Computed values

| Crystal | Case | Functional | Remark | Transition level above valence band (+1/0) [eV] | Transition level below conduction band (+1/0) [eV] |
|---|---|---|---|---|---|
| alpha-lanthanum(III) sulfide | lithium interstitial (Liᵢ) | r²SCAN+rVV10 with HSE06 band edges | Its formation energy is below zero at every Fermi level, so either the crystal takes up this defect in bulk, or a competing phase that would limit it isn't listed | 1.71 | 0.02 |